## SnLa4S3 [I4/mmm, #139]
OFR2 results
remark: doubtful: the cell isn't fully relaxed
conventional cell volume: 436.3 Å³
number of atoms in the cell: 16